First-principles data

compound	symmetry	case	functional	vacancy formation energy for the most electronegative species with RPA correction [eV]
alpha-Al2O3	R-3c	neutral O vacancy	r2SCAN with the RPA's correction	7.54